DFT results

r2SCAN0 run on CsI2Cl in R-3m finished: cell volume (hexagonal axes, 12 atoms) = 536.9 Å³, volume per atom = 44.74 Å³
r2SCAN run on Ni3Mn2Mo3N8 in Cm finished: unit cell volume = 300.2 Å³, number of formula units Z = 2, volume per atom = 9.380 Å³
PBEsol run on Cu2ZnGeTe4 in Ama2 finished: conventional cell volume (Z = 4) = 858.5 Å³
r2SCAN+U run on CaWO4 in I41/a finished: volume of the unit cell (24 atoms) = 311.8 Å³, volume per atom = 12.99 Å³
r2SCAN run on CaIn4Ga2 in P4/nbm finished: conventional cell volume = 344.5 Å³, number of formula units Z = 2
r2SCAN run on thorium germanate in I4_1/amd finished: unit cell volume = 345.4 Å³, number of atoms in the cell = 24
r2SCAN+SOC run on Ta4Nb4MnFe in Cmmm finished: cell volume V = 327.3 Å³, number of atoms in the cell = 20
rVV10 run on GeSb2Se2Te2 in R-3m finished: cell volume (hexagonal axes) = 605.8 Å³, number of atoms in the cell = 21
MACE-MPA-0 (machine-learned potential) run on V2GeO6 in C2/m finished: unit cell volume = 194.7 Å³, number of formula units Z = 2
r2SCAN run on ZrFe2Si2 in I4/mmm finished: unit-cell volume = 142.7 Å³, number of formula units Z = 2
PBE run on KMnCrS4 in P2_1/m finished: conventional cell volume = 312.3 Å³, number of atoms in the cell = 14
r2SCAN+U run on barium gallate in Ama2 finished: volume of the conventional unit cell (Z = 4) = 441.8 Å³
HSE06 run on AlGeTaO6 in P4_2nm finished: cell volume = 178.9 Å³, number of formula units Z = 2
r2SCAN run on InGa2AlN2P2 in Pm finished: unit cell volume (8 atoms) = 131.1 Å³, volume per atom = 16.38 Å³
r2SCAN+rVV10 run on Nd3PtCl3 in I4_132 finished: unit cell volume (56 atoms) = 1595 Å³, volume per atom = 28.48 Å³
r2SCAN run on SrPbSn2O6 in R3 finished: conventional cell volume (hexagonal axes, 30 atoms) = 454.1 Å³, volume per atom = 15.14 Å³
r2SCAN run on ScSbMn2O6 in R3 (remark: not the ground state) finished: unit cell volume (hexagonal axes) = 347.0 Å³, number of atoms in the cell = 30
r2SCAN+rVV10 run on K3PdP2I in P2_1/m finished: unit cell volume = 421.8 Å³, number of formula units Z = 2
rev-vdW-DF2 run on skippenite (Bi2TeSe2) in R-3m finished: cell volume V (hexagonal axes, 15 atoms) = 463.1 Å³
HSE06 run on zinc fluoride in Fm-3m finished: cell volume = 126.0 Å³, number of formula units Z = 4, volume per atom = 10.50 Å³
r2SCAN run on HfNbTi2O8 in Pmmm finished: unit cell volume (Z = 1) = 135.5 Å³, volume per atom = 11.29 Å³
r2SCAN run on ordered PbSe0.6Te0.4 in R3m finished: cell volume V (hexagonal axes) = 1232 Å³, number of atoms in the cell = 30
PET-OMat-S (machine-learned potential) run on potassium plumbate in Cmc2_1 finished: volume of the unit cell (Z = 4) = 467.5 Å³
r2SCAN run on Zr3Mo4Ge2Si2 in Immm finished: cell volume V (22 atoms) = 375.8 Å³
r2SCAN+D4 run on NH2BrO4 in P1 finished: unit cell volume (8 atoms) = 107.3 Å³
r2SCAN+SOC run on CsSnTlCl6 in P312 finished: cell volume (9 atoms) = 338.2 Å³
PBEsol run on Ta2SiGe in Cmmm finished: volume of the conventional unit cell = 127.3 Å³, number of formula units Z = 2
optB86b-vdW run on Ge2SiC in P-4m2 finished: volume of the unit cell = 66.33 Å³, number of formula units Z = 1
r2SCAN run on ScRhGa in Pnma finished: unit cell volume (12 atoms) = 201.1 Å³, volume per atom = 16.76 Å³
vdW-DF3-opt2 run on HfTiPtS6 in P3m1 finished: cell volume V (9 atoms) = 178.5 Å³
PBEsol run on potassium hexafluororuthenate(V) in R-3m finished: unit cell volume (hexagonal axes) = 363.4 Å³, number of atoms in the cell = 24
r2SCAN run on La2ScPt4Al3 in P-4m2 finished: conventional cell volume = 202.7 Å³, number of formula units Z = 1, volume per atom = 20.27 Å³